Calculations on Rh₂Sn₂Sr (P4/nmm) with DFT (r2SCAN) yield an elastic constant C11 of 137 GPa, an elastic constant C12 of 72.7 GPa, an elastic constant C13 of 86.6 GPa, an elastic constant C33 of 132 GPa, an elastic constant C44 of 33.3 GPa and an elastic constant C66 of 35.4 GPa. With r²SCAN+rVV10, we obtain for a Ni₃Se₂(011̄2)/SrBiO₃(010) stack (remark: this method failed a lab check: work of separation) a work of interfacial separation of 1.04 J m⁻². Calculations on Cl₆CsKPa (P3̄1c) with r²SCAN+rVV10 yield a Bader partial charge averaged over Cs sites of 0.89 e, a Bader partial charge averaged over K sites of 0.89 e, a Bader partial charge averaged over Pa sites of 2.49 e and a Bader partial charge averaged over Cl sites of -0.71 e. With DFT (r2SCAN), we obtain for Co₅Rh (C2/m) a Co–Co nearest-neighbor distance of 2.36 Å and a nearest-neighbour bond length d(Co–Rh) of 2.53 Å. Calculations on In₃NO₃ (R3̄m) (absolute temperature 600 K) with DFT (r2SCAN) yield a heat-carrier mean free path (median) of 92 nm, a median v_g of heat-carrying phonons of 2.9 km s⁻¹ and a κ-weighted median phonon relaxation time of 28 ps. With r²SCAN+DMFT at 600 K with a fixed double counting, we obtain for Co₂N₃Ti₄ (P4/mmm) (double counting: fixed, bands: r2scan, kelvin: 600) a share of the density of states projected onto magnetic ions at the poorer gap edge in dynamical mean-field theory (0 if there is no gap or a wide band sets it) of 0.00 %. With DFT (r2SCAN), we obtain for GaMo₄Se₄Te₄ (F4̄3m) a Te 5s-band center vs. VBM (occupied states) of -11.34 eV, a number of electrons in occupied 5p states per Te atom of 4.2, a Te 5p-band center vs. VBM (occupied states) of -2.85 eV, a number of electrons in occupied 4p states per Se atom of 4.2 and a Se 4p-band center vs. VBM (occupied states) of -3.46 eV. With DFT (r2SCAN), we obtain for Bi₂O₉S₂ (P1̄) an elastic constant C45 of -0.7 GPa, an elastic constant C46 of 0.2 GPa and an elastic constant C56 of 0.1 GPa. Calculations on F₄HPu (Cmcm) with DFT (r2SCAN) yield a nearest-neighbour bond length d(H–F) of 1.12 Å and a nearest-neighbour bond length d(Pu–F) of 2.29 Å. With DFT (r2SCAN), we obtain for Pd2Au2Zn7 (C2/m) a formation energy per atom of -0.2 eV/atom. Calculations on Co₃MnTa₂ (R3̄m) with DFT (r2SCAN) yield a saturation magnetization of 0.56 T and a spin polarisation at the Fermi level of -55 %. Calculations on the Hᵢ–V_{Si} pair in 3C-CSi with DFT (r2SCAN) (remark: v_Si–H_i(+1) can rearrange into a lower defect; v_Si–H_i can rearrange into a lower defect) yield an ε(+/0) − E_v of -0.11 eV.